First-principles data

[r2SCAN] full-Heusler Fe2TiGe(331) surface, spin polarization neglected: surface energy γ = 2.97 J/m²
[r2SCAN] TaPd(001) surface (space group P4/nmm, #129): surface energy γ = 1.95 J/m²
[r2SCAN+SOC] AlSnS2(100) surface (space group I4/mcm, #140), 11.7 Å slab: surface energy γ = 0.10 J/m²
[PBEsol] Cs2ReFBr5(100) surface (space group I4mm, #107), 3.7 Å slab (remark: not the ground state): surface energy γ = 0.11 J/m²
[r2SCAN] Y2PdAs2(30-38) surface (space group P6_3/mmc, #194): surface energy γ = 1.31 J/m²
[r2SCAN] Sr7AuGa16Te16Se16(101) surface (space group P2, #3): surface energy γ = 0.22 J/m²
[r2SCAN+rVV10] In6WO12 (space group R-3), (0001) surface: surface energy γ = 0.98 J/m²
[r2SCAN] Sc5HfN5 (space group C2/m), (201) surface: surface energy γ = 1.76 J/m²